Computed values

- monoclinic Sc₂Ba₂O₅ (C2/c), nitrogen-on-oxygen substitution (site 2 of 4), 1 in 20: HSE06 calculated widest gap in the density of states around EF 2.322 eV, calculated E_LUMO − E_HOMO 2.322 eV, total magnetic moment per cell 1 μ_B, largest atomic spin magnetic moment 0.733 μ_B
- InGa2Sb3 (Cc), electrons: HSE06 + spin-orbit coupling Seebeck coefficient (1e+18 cm⁻³ doping, 600 K) -192 μV/K, Seebeck coefficient (1e+19 cm⁻³ doping, 600 K) -144 μV/K, Seebeck coefficient (1e+20 cm⁻³ doping, 600 K) -132 μV/K
- PbTm2S4 (Pnma): r2SCAN electron effective mass along b 1.3 m_e, electron effective mass along c 1.9 m_e, me* along a 2.1 m_e
- trigonal MoSeS (P-3m1): r2SCAN+rVV10 with HSE06 band edges (remark: only lower bounds) p-type limit of EF − EV -2.18 eV, depth of the n-type pinning level below EC -0.91 eV